DyIr2Si2 in P4/nmm by r2SCAN -> unit cell volume (10 atoms) 165.1 Å³
Ca2AuBi in Fm-3m by PET-MAD-S 1.6 (machine-learned potential) -> unit cell volume 439.0 Å³, number of atoms in the cell 16
Zr4Ta2Si3C2 in No. 5 by HSE06 -> unit cell volume (Z = 2) 370.9 Å³
Ca3ScPt4 in No. 123 by r2SCAN -> unit cell volume (Z = 1) 160.2 Å³